Calculated properties

r2SCAN+D4 predicts that gray As (R-3m) has a cell volume V (hexagonal axes) of 132.4 Å³ and a number of atoms in the cell of 6.
r2SCAN predicts that ReO3-type UO3 has a cell volume V of 70.96 Å³ and a number of atoms in the cell of 4.
r2SCAN+rVV10 predicts that Re2SiAs2 (P-4c2) has a cell volume V of 303.8 Å³ and a number of formula units Z of 4.
PBEsol predicts that VMoN2 (Pnnm) has a cell volume V of 73.09 Å³, a number of formula units Z of 2 and a volume per atom of 9.137 Å³.
PBE gives HfZrSiGeO8 (I-4) a cell volume V of 248.8 Å³, a number of formula units Z of 2 and a volume per atom of 10.37 Å³.
PBEsol gives BaGeP2 (I-42d) a cell volume V of 404.3 Å³ and a number of formula units Z of 4.
EAM (force field) predicts that Ta3ZrW2 (P4/mmm) has a cell volume V of 106.2 Å³, a number of atoms in the cell of 6 and a volume per atom of 17.70 Å³.
r2SCAN predicts that Hf2Nb4Ga3C3 (C2/c) has a cell volume V of 716.2 Å³, a number of atoms in the cell of 48 and a volume per atom of 14.92 Å³.
BEEF-vdW predicts that Ca3LaFe4C4 (I4mm) has a cell volume V (24 atoms) of 396.4 Å³.
r2SCAN+rVV10 predicts that AmOBr (P4/nmm) has a cell volume V of 123.4 Å³, a number of atoms in the cell of 6 and a volume per atom of 20.57 Å³.
HSE06 predicts that Ni2Ga2Sn (P-3m1) has a cell volume V of 75.91 Å³, a number of atoms in the cell of 5 and a volume per atom of 15.18 Å³.
WC predicts that Ba2LaFeO6 (Fm-3m) (remark: not the ground state) has a cell volume V (40 atoms) of 582.8 Å³.